Simulation summary

crystal, symmetry, system, theory, result
tetragonal Ru5Al4Ge, P4/mmm, -, r²SCAN, "plasma energy 6.84 eV; rms Fermi velocity ⟨v_F²⟩^(1/2) 5.90 ×10⁵ m/s; ρ_0λ product 7.35 ×10⁻¹⁶ Ω m²; minimum unscreened plasma frequency 5.95 eV; ω_p,max 7.24 eV; best-axis ρλ 6.55 ×10⁻¹⁶ Ω m²"
monoclinic HgPbZn3S3Te2, Cm, -, MACE-MPA-0+D3(BJ) (machine-learned potential), lowest zone-center optical phonon frequency (negative if imaginary) 23.18 cm-1
rhombohedral Cs3Na3CdBr8, R-3m, -, r²SCAN+rVV10, n-type DOS effective mass 0.47 m_e; effective density of states in the conduction band at 300 K 8.1e+18 per cm³; energy separation to the next conduction band 1.11 eV; effective mass of holes 5.0 m_e; density of states effective mass of holes 9.4 m_e; effective DOS N_v (T = 300 K) 7.2e+20 per cm³
orthorhombic K3F2Br, Immm, "uniaxial strain ∥ [100]: +4.5%, transverse dimensions constant", HSE, lowest zone-center optical phonon frequency (negative if imaginary) 43.52 cm-1